Computed values

With DFT-r2SCAN, we obtain for KTiTaO5 [Pnma] a distance to the convex hull of 20 meV per atom, an E_coh of 6.52 eV/atom, a ρ_calc of 5.13 g cm⁻³ and a ΔEf with SOC of -3.057 eV/atom.

With DFT-r2SCAN, we obtain for Au4Rb3Cs [R-3m] a distance to the convex hull of 24 meV per atom, an E_coh of 2.39 eV/atom, a ρ_calc of 6.86 g cm⁻³ and a ΔEf with SOC of -0.251 eV/atom.

Calculations on TcCs2BrCl5 [I4mm] with r2SCAN+rVV10 yield a distance to the convex hull of 2 meV per atom, an E_coh of 3.53 eV/atom and a ρ_calc of 3.83 g cm⁻³.

Calculations on Sr2Fe2OSe2F2 [I4/mmm] with DFT-r2SCAN yield a distance to the convex hull of 26 meV per atom and a ρ_calc of 5.34 g cm⁻³.

With DFT-r2SCAN, we obtain for PrNbO4 [C2/c] (remark: 4f levels left out) a distance to the convex hull of 0.0 meV per atom and a ρ_calc of 6.01 g cm⁻³.

Calculations on SnMn2KBr8 [P-3] with r2SCAN+U+rVV10 yield a distance to the convex hull of 127 meV per atom, a ρ_calc of 3.93 g cm⁻³ and a ΔEf with SOC of -1.113 eV/atom.

Calculations on CuLi3O2 [Ibam] with DFT-r2SCAN yield a distance to the convex hull of 22 meV per atom, an E_coh of 4.01 eV/atom and a ρ_calc of 3.53 g cm⁻³.

With r2SCAN+rVV10, we obtain for AmRb2Cl5 [Pnma] a distance to the convex hull of 0.0 meV per atom, an E_coh of 3.77 eV/atom, a ρ_calc of 4.25 g cm⁻³ and a ΔEf with SOC of -2.432 eV/atom.

With DFT-r2SCAN, we obtain for GeSi7O16 [P3121] a distance to the convex hull of 13 meV per atom, an E_coh of 6.28 eV/atom and a ρ_calc of 2.86 g cm⁻³.

With r2SCAN+rVV10, we obtain for C24H24I6N12O2 [P-1] a distance to the convex hull of 254 meV per atom, an E_coh of 4.68 eV/atom, a ρ_calc of 2.42 g cm⁻³ and a ΔEf with SOC of -0.075 eV/atom.

With r2SCAN+U, we obtain for Ru2NiSr3O9 [P-3m1] a distance to the convex hull of 0.0 meV per atom and a ρ_calc of 6.10 g cm⁻³.

Calculations on Mo3WTe2Se6 [P3m1] with r2SCAN+rVV10 yield a distance to the convex hull of 25 meV per atom, an E_coh of 4.55 eV/atom, a ρ_calc of 7.62 g cm⁻³ and a ΔEf with SOC of -0.574 eV/atom.